Simulation summary

r2SCAN gives B19 MoPt a cell volume of 60.51 Å³ and a number of formula units Z of 2.

MACE-MPA-0 (machine-learned potential) predicts that Al$_3$P$_2$As in I$\bar{4}$m2 has a cell volume (12 atoms) of 257.9 Å³ and a volume per atom of 21.49 Å³.

PBEsol+D3(BJ) predicts that InGeS$_3$ in P$\bar{3}$1m has a volume of the unit cell of 209.2 Å³, a number of atoms in the cell of 10 and a volume per atom of 20.92 Å³.

r²SCAN+rVV10 gives LiSmSe2 in R-3m a unit cell volume (hexagonal axes, Z = 3) of 286.4 Å³.

GFN1-xTB (tight binding) gives GaB3N2P2 in P-6m2 a cell volume V (Z = 1) of 108.3 Å³.

r2SCAN gives La$_2$YIn in I4/mmm a unit-cell volume of 250.3 Å³, a number of formula units Z of 2 and a volume per atom of 31.29 Å³.

AM05 gives LiAg$_3$ in I4/mmm a unit-cell volume of 129.4 Å³, a number of atoms in the cell of 8 and a volume per atom of 16.17 Å³.

r2SCAN gives ZnInSnN3 in Cm a unit cell volume of 170.2 Å³ and a number of atoms in the cell of 12.

r2SCAN gives Be$_3$Si$_9$B$_{36}$C in R3m a conventional cell volume (hexagonal axes) of 1444 Å³, a number of atoms in the cell of 147 and a volume per atom of 9.820 Å³.

PBEsol gives La$_2$Pt in I4/mcm a unit cell volume of 334.9 Å³ and a number of formula units Z of 4.

LDA gives Hf4W3 in Imm2 a cell volume of 253.4 Å³ and a number of formula units Z of 2.

r²SCAN+U+rVV10 predicts that MnFeGeO$_4$ in Pnma has a cell volume (28 atoms) of 330.7 Å³.